Formula	Space group	Theory	Result
monoclinic Ba₂F₉NTi₂	P2	r2SCANh	volume of the unit cell 197.5 Å³; number of formula units Z 1; volume per atom 14.11 Å³
cubic AgCuMgZr	F4̄3m	r²SCAN	conventional cell volume (16 atoms) 280.7 Å³; volume per atom 17.54 Å³